DFT results

According to rVV10, V2Se [P4/nmm] has a volume of the unit cell of 98.39 Å³ and a number of formula units Z of 2.

According to DFT-r2SCAN, La₉In₃C₂ [P4/mmm] has a unit cell volume (14 atoms) of 423.4 Å³.

At the DFT-PBE level, Al3PSb2 [Cm] shows a unit cell volume of 641.3 Å³, a number of formula units Z of 4 and a volume per atom of 26.72 Å³.

According to DFT-PBEsol, InAlO3 [Pm-3m] has a unit-cell volume of 49.77 Å³ and a number of atoms in the cell of 5.

At the DFT-r2SCAN level, ZnV₂O₆ (zinc metavanadate) [C2/m] shows a cell volume V (Z = 8) of 860.4 Å³.

According to N12, CsKGe2F6 [Pm] has a unit cell volume of 209.4 Å³, a number of formula units Z of 1 and a volume per atom of 20.94 Å³.

At the MACE-MPA-0 (machine-learned potential) level, Pb2CuN2 [I4/mmm] shows a unit-cell volume (10 atoms) of 171.6 Å³.

According to DFT-r2SCAN, LuAgSe₂ [P2₁2₁2₁] has a unit cell volume (16 atoms) of 382.9 Å³.

According to r2SCAN+rVV10, AlV₂Se₄ [P1̄] has a volume of the unit cell (14 atoms) of 275.1 Å³.

According to DFT-r2SCAN, RbK₂Ho(PO₄)₂ [P3̄m1] has a volume of the unit cell (Z = 1) of 212.7 Å³.

According to DFT-r2SCAN, TaV₂C [Cmcm] has a volume of the unit cell of 189.3 Å³ and a number of atoms in the cell of 16.

According to DFT (LDA), InBiO₂ [P6₃/mmc] has a unit-cell volume of 148.7 Å³ and a number of atoms in the cell of 8.

At the GFN1-xTB (tight binding) level, In₅P₂As₃ [Imm2] shows a unit-cell volume of 548.2 Å³, a number of formula units Z of 2 and a volume per atom of 27.41 Å³.

According to DFT-HSE06, AuHg₂InS₄ [Pmn2₁] has a conventional cell volume of 410.9 Å³, a number of formula units Z of 2 and a volume per atom of 25.68 Å³.

According to r2SCAN+rVV10, C₁₄H₁₅NO₂ [P2₁] has a volume of the unit cell of 519.7 Å³ and a number of atoms in the cell of 64.

At the DFT-r2SCAN level, LaCeN₂ [R3̄m] shows a unit cell volume (hexagonal axes, Z = 3) of 208.1 Å³.